First-principles data

Al1 Ga2 Sb3 (Pmm2), In$_{Ga}$ center (site 2 of 3), 1/8 substitution | r²SCAN | computed largest spacing between adjacent energy levels near the Fermi level 0.645 eV | computed energy gap between occupied and unoccupied states 0.645 eV
ordered Mg$_{0.125}$Cd$_{0.875}$S$_{0.125}$Se$_{0.875}$ (P3m1), -1% biaxial strain parallel to (0001) | HSE | lowest zone-center optical phonon frequency (negative if imaginary) 18.01 1/cm
Co3 Ru1 (P$\bar{6}$m2) | GGA-PBEsol | density of electronic states g(E) within roughly 0.2 eV on either side of the Fermi level 1.032 states/eV per atom | average electron speed at the Fermi level 3.348 10⁵ m/s | degree of spin polarisation around E$_{F}$ -19.53 % | maximum local spin moment 1.609 μB | local orbital moment on the most magnetic species 0.065 μB
Co4 Ge1 Pt4 (I4/mmm) | SevenNet-0 (machine-learned potential) | stiffness matrix element C44 58.70 GPa | polycrystalline Poisson's ratio ν (Hill average) 0.391 | longitudinal sound velocity v$_{l}$ (polycrystalline) 4.245 km s⁻¹ | transverse wave speed c$_{T}$ in a polycrystalline solid 1.794 km s⁻¹ | Debye temperature from elastic wave velocities 253.1 K